DFT results

r2SCAN with HSE06 band edges run on BaPt2S3 in P4_12_12, #92, vanadium incorporated on the platinum sublattice (remark: further charges may be stable) finished: full width at half maximum of the emission band at room temperature for electron capture at charge +1 = 0.43 eV
DD-RSH-CAM run on ordered Hf0.75Ti0.25O2 in P-1, #2, vacancy on the oxygen sublattice, site 2i at 0.43 0.66 0.92 (remark: further charges may be stable) finished: ZPL (h⁺ capture at q = +1) = 4.69 eV, Franck–Condon relaxation energy on hole trapping by the +1 charge state = 1.55 eV, average vibrational quantum for hole capture by a center of charge +1 = 45 meV, lower limit of the Huang-Rhys parameter for hole capture at q = +1 = 34.3, classical energy barrier for hole capture by multiphonon emission at charge +1 = 1.59 eV, Eem (radiative h⁺ capture, initial charge +1) = 3.14 eV
r2SCAN+U run on NaVF4 in P21/c finished: upper limit of the phonon spectrum = 653 cm^-1, ωLO,max at Γ = 653 cm^-1, mean vibrational frequency = 283 cm^-1, ΘD from the first moment of the phonon DOS = 543 K, maximum phonon gap width Δω_max = 0 cm^-1, zero-point energy = 52.6 meV/atom
HSE run on PtS2(0001) in R-3m, #166, S termination above Pt, from the bulk band edges finished: surface IP = 6.67 eV
GGA-PBEsol run on B6N3As2Sb in Cm, #8 finished: ΔHf = 0.10 eV/atom
r²SCAN run on VCr3Al2C2 in P3m1 finished: electron occupation of the 3d subshell per vanadium atom = 3.9, centroid of the occupied V 3d PDOS (EF = 0) = -2.59 eV, electron occupation of the 3d subshell per chromium atom = 5.1, centroid of the occupied Cr 3d PDOS (EF = 0) = -2.66 eV, electron occupation of the 3p subshell per aluminum atom = 2.2, centroid of the occupied Al 3p PDOS (EF = 0) = -3.70 eV
r2SCAN+rVV10 run on C7H7KO6S in P-1, #2 finished: density-of-states mass of conduction electrons = 5.6 m_e, effective density of states at the conduction band edge at room temperature = 3.3e+20 per cm³, energy offset of the second conduction band from the first = 0.07 eV, hole effective mass = 3.6 m_e, hole DOS effective mass = 6.6 m_e, NV (300 K) = 4.3e+20 per cm³
GGA-PBEsol run on Na2InGaS4 in Amm2, #38 finished: volume per atom = 24.5 Å^3/atom
r2SCAN+rVV10 run on Sn(OH)Cl in C2/m, #12 finished: electron occupation of the 1s subshell per hydrogen atom = 0.3, occupied H 1s band center relative to the valence band maximum = -7.14 eV, electron occupation of the 3p subshell per chlorine atom = 5.5, occupied Cl 3p band center relative to the valence band maximum = -2.50 eV
HSE run on CrSnO4(010) in P2_1/c, #14, O termination above O and CrSn, from the bulk band edges finished: surface electron affinity (EA) = 5.76 eV
HSE12s run on K4MgCdSn2(11-20) in P-6m2, #187, 13.0 Å film finished: surface electron affinity (EA) = 2.92 eV
vdW-DF3-opt2 run on Y4N2STeSe in P-1, #2, P-1 order with 80% unlike pairs finished: hole effective mass (harmonic mean over directions) = 0.470 m_e
r²SCAN run on AcRhF7 in P2_1, #4 finished: electric field gradient Vzz at Rh = -24.6 ×10²¹ V/m², asymmetry parameter η of the Rh EFG tensor = 0.09, electric field gradient Vzz at Ac = 30.0 ×10²¹ V/m², asymmetry parameter η of the Ac EFG tensor = 0.15
HSE run on Sc3SiTe2 in C2/m, (010) surface, 18.0 Å film (remark: doubtful: it includes the strain energy of another functional's geometry) finished: surface energy σ = 1.42 J/m2
r2SCAN+rVV10 run on La2MgCBi in P4/mmm finished: ΔHf = -0.57 eV/atom
HSE06 with spin–orbit coupling run on VO(AsO4) in Pnma, #62, hole carriers finished: absolute Seebeck coefficient S(T = 600 K) at doping level N = 1e+18 cm⁻³ = 781 μV K⁻¹, absolute Seebeck coefficient S(T = 600 K) at doping level N = 1e+19 cm⁻³ = 582 μV K⁻¹, absolute Seebeck coefficient S(T = 600 K) at doping level N = 1e+20 cm⁻³ = 384 μV K⁻¹, absolute Seebeck coefficient S(T = 600 K) at doping level N = 1e+21 cm⁻³ = 188 μV K⁻¹
r2SCAN+U run on CoGa2O4 in Imma, #74, at 600 K finished: lattice thermal conductivity κL of an individual 100 nm crystallite along the a axis = 6.7 W m⁻¹ K⁻¹, phonon thermal conductivity in the b direction inside one 100 nm grain = 7.6 W m⁻¹ K⁻¹, intragrain lattice thermal conductivity along c for a grain size of 100 nm = 7.0 W m⁻¹ K⁻¹
r²SCAN run on PaF4 in P-42_1c, #114 finished: ⟨q_Bader⟩(Pa) = 3.01 e, ⟨q_Bader⟩(F) = -0.75 e
r²SCAN run on ordered In0.1875Ga0.8125 in Pmm2, #25 finished: ⟨q_Bader⟩(In) = 0.27 e, ⟨q_Bader⟩(Ga) = -0.06 e
r²SCAN run on Ba2MgPd4Sn3 in P-4m2 finished: (ρλ)_max (worst transport axis) = 30.2 ×10⁻¹⁶ Ω m²
r²SCAN run on HfTe3 in Cmcm, #63 finished: average DOS within approximately ±0.2 eV of the Fermi level = 0.251 states/eV per atom
r²SCAN run on Ba4Al3Sn in Pmm2, #25 finished: mean Bader atomic volume of barium = 34.7 Å3, mean Bader atomic volume of aluminum = 40.6 Å3, mean Bader atomic volume of tin = 50.4 Å3
r²SCAN run on Mg2Si in Fm-3m, self-trapped electron (remark: no self-trapped carrier was found) finished: E_trap = 0.00 eV
r²SCAN run on BiSbTeO6 in P-31c, #163 finished: energy above the convex hull = 169 meV/atom, cohesive energy = 3.88 eV/atom, ρ = 7.09 g/cm3, heat of formation with spin-orbit effects included = -1.122 eV/atom
HSE06+BSE run on CdZrF6 in P-31c, #163, on the lattice of ZnZrF6 finished: binding energy of the first direct exciton = 1.775 eV, energy of the lowest optically active exciton = 6.422 eV, refractive index at 589 nm including excitonic effects = 1.621
r²SCAN run on SrCu2As2 in I4/mmm finished: nearest-neighbour Cu–As distance = 2.46 Å, nearest-neighbour Sr–As distance = 3.28 Å
vdW-DF3-opt2 run on Sr3Al in P4/mmm finished: average DOS within approximately ±0.2 eV of the Fermi level = 1.042 states/eV per atom, avg. Fermi velocity vF = 3.006 10⁵ m/s
r2SCAN with spin–orbit coupling run on YNi4Rh in F-43m, #216 finished: orbital contribution to the Y magnetic moment with spins oriented along the a axis = -0.003 μB, orbital contribution to the Ni magnetic moment with spins oriented along the a axis = 0.043 μB, orbital contribution to the Rh magnetic moment with spins oriented along the a axis = 0.077 μB
mBEEF run on Rb2VCl3F in Immm, #71, +2.4% uniaxial strain along [001] (remark: not the ground state) finished: maximum site-projected spin moment = 2.701 μB
LDA run on HfCoSi in Pnma, #62, +2.4% biaxial strain in the (001) plane finished: average DOS within approximately ±0.4 eV of the Fermi level = 0.698 states/eV per atom
r2SCAN with spin–orbit coupling run on YAuO2 in R-3m, #166, hole carriers finished: maximum power factor divided by relaxation time at room temperature = 51 ×10¹⁰ W/(m K² s), maximum power factor divided by relaxation time at 600 K = 89 ×10¹⁰ W/(m K² s), maximum power factor divided by relaxation time at 900 K = 100 ×10¹⁰ W/(m K² s)
r²SCAN run on SrIn2SnO6 in R3 finished: mean Bader atomic volume of strontium = 16.2 Å3, mean Bader atomic volume of indium = 12.2 Å3, mean Bader atomic volume of tin = 10.7 Å3, mean Bader atomic volume of oxygen = 14.1 Å3